r²SCAN gives orthorhombic Ca3NiH (space group Cmcm, #63) a magnetic moment of 0.00 μB/formula unit.

AM05 predicts that MnRhPtGa (space group F-43m) (remark: another spin order may be lower) has a total spin moment of 4.51 μB per formula unit.

r²SCAN gives BaSrAlNbO6 (space group F-43m) a total magnetic moment per formula unit of 0.00 μB.

r²SCAN gives monoclinic Sc5Cu2 (space group C2/c, #15) a net magnetic moment of 0.00 μB per formula unit.

vdW-DF-C09 predicts that ZrTiCl6 (space group Fm-3m) (remark: not the ground state) has a net magnetic moment of 1.94 μB/formula unit.

r²SCAN predicts that orthorhombic LaAgAl2 (space group Cmcm, #63) has a magnetic moment of 0.00 μB/formula unit.

r2SCAN+U predicts that cubic Li6CoBr8 (space group Fm-3m, #225) has a magnetic moment of 0.00 μB per formula unit.

r2SCAN+rVV10 predicts that orthorhombic PbSnS3 (space group Pnma, #62) has a net moment per formula unit of 0.00 μB.

MS2 gives IrV3O8 (space group C2/m) (remark: another spin order may be lower) a net magnetic moment of 2.00 μB per formula unit.

r2SCAN+rVV10 predicts that Na2Si4O9 (space group P-1) has a magnetic moment per formula unit of 0.00 μB.

r²SCAN predicts that Th2Mn2Ge2C (space group P42/nmc) has a net magnetic moment of 0.00 μB per formula unit.

GGA-PBEsol gives Cs2ScAgC6 (space group Amm2) a total magnetic moment of 0.00 μB per formula unit.

r²SCAN predicts that tetragonal Na2NiH4 (space group I4/mmm, #139) has a magnetic moment of 0.00 μB per formula unit.

r²SCAN predicts that tetragonal Mg26O25 (space group P4/mmm, #123) has a net moment per formula unit of 0.00 μB.

GGA-PBE gives cubic RhAl2 (space group Fm-3m, #225) a total magnetic moment of 0.00 μB/formula unit.

WC predicts that MnCo2Zn (space group Fm-3m) (remark: other calculations of this phase find no net moment) has a total spin moment of 3.27 μB/formula unit.

WC gives tetragonal CoCu (space group P4/nmm, #129) (remark: another spin order may be lower) a net moment per formula unit of 1.49 μB.

r2SCAN+U predicts that MnSnO4 (space group P21/c) has a total spin moment of 0.00 μB/formula unit.

r²SCAN gives Al3W4N8 (space group P63/mmc) a total magnetic moment of 0.00 μB per formula unit.

r²SCAN predicts that Th3Zr3PdSb2 (space group P-62m) has a magnetic moment per formula unit of 0.00 μB.

r²SCAN gives orthorhombic ZnMnHfS4 (space group Imma, #74) a total spin moment of 0.00 μB per formula unit.

HSE predicts that orthorhombic Ca2HfO4 (space group Pbca, #61) has a magnetic moment per formula unit of 0.00 μB.

r²SCAN gives Lu5MgAl5SiO18 (space group P-1) a magnetic moment of 0.00 μB/formula unit.

LDA predicts that tetragonal WCoPt2 (space group I4/mmm, #139) has a magnetic moment per formula unit of 0.45 μB.

r2SCAN+rVV10 predicts that monoclinic Zn9Ga4Te11 (space group Pm, #6) has a total magnetization per formula unit of 0.00 Bohr magnetons.

r²SCAN predicts that orthorhombic ThRe2Al10 (space group Cmcm, #63) has a net moment per formula unit of 0.00 μB.

LDA gives Co3NiCu2 (space group Amm2) (remark: another spin order may be lower) a net magnetic moment of 5.18 μB/formula unit.

r²SCAN gives monoclinic MnGa2Si3 (space group C2/m, #12) a magnetic moment of 0.00 μB/formula unit.

r2SCAN+rVV10 predicts that hexagonal Ti2RuO7 (space group P6_3/mmc, #194) has a total spin moment of 0.00 μB/formula unit.

r²SCAN gives orthorhombic Cs2Pd2CoS4 (space group Fmmm, #69) (remark: other calculations of this phase find no net moment) a magnetic moment of 1.00 μB per formula unit.

GGA-PBE gives κ-Fe3AlC (space group Pm-3m) a total spin moment of 3.00 μB per formula unit.

MS1 gives cubic MnCo (space group Pm-3m, #221) a total magnetic moment per formula unit of 4.09 μB.